Within r²SCAN+D4, CuNbBr₃Cl₃ (R3, No. 146) is found to have a unit cell volume (hexagonal axes) of 659.8 Å³, a number of formula units Z of 3 and a volume per atom of 27.49 Å³.